Computed values

1. Ag2MgGeO4 (I-4), Ag on Mg's site: HSE ε(−1/0) − Ev 1.21 eV, Ec − ε(−1/0) 0.77 eV